Simulation summary

r2SCAN meta-GGA gives Zr5Si2As in I4/mcm a volume-normalized absorption cross section of a small nanosphere in water (400–700 nm) of 14 μm²/μm³ and a volume-normalized absorption cross section of a small nanosphere in water (700–1350 nm) of 6.3 μm²/μm³.